Computed values

HfSiO4 (#5) by GGA-PBE => volume of the unit cell 487.7 Å³, number of formula units Z 4, volume per atom 20.32 Å³
Ga2Cs2Cl3F3 (#160) by PET-MAD-S 1.6+D3(BJ) (machine-learned potential) => volume of the unit cell (hexagonal axes) 706.5 Å³, number of atoms in the cell 30
Au2P2Se3S (Cm) by optB88-vdW => volume of the unit cell 397.1 Å³, number of formula units Z 2, volume per atom 24.82 Å³
NbTaCN (#156) by PET-MAD-S 1.6 (machine-learned potential) => volume of the unit cell 43.60 Å³, number of formula units Z 1
Ir4Ru (#166) by PET-OMAD-S (machine-learned potential) => volume of the unit cell (hexagonal axes, Z = 3) 208.6 Å³
PbMnRh2 (#225) by r²SCAN+rVV10 => volume of the unit cell 253.8 Å³, number of formula units Z 4
Y2TaNbO8 (P2) by MACE-MPA-0 (machine-learned potential) => volume of the unit cell (12 atoms) 152.6 Å³, volume per atom 12.72 Å³
Bi4Ge3O12 (#220) by optB88-vdW => volume of the unit cell 1184 Å³, number of atoms in the cell 76
ScBi2FeO6 (R-3) by GGA-PBEsol => volume of the unit cell (hexagonal axes) 389.4 Å³, number of atoms in the cell 30, volume per atom 12.98 Å³
Cu3Ir2 (#164) by r²SCAN => volume of the unit cell (10 atoms) 128.8 Å³
AsP3O4F4 (#1) by r²SCAN+D3(BJ) => volume of the unit cell 190.0 Å³, number of atoms in the cell 12, volume per atom 15.83 Å³
Fr4ZnSb2 (R-3m) by PET-MAD-S 1.6 (machine-learned potential) => volume of the unit cell (hexagonal axes, 21 atoms) 1150 Å³, volume per atom 54.76 Å³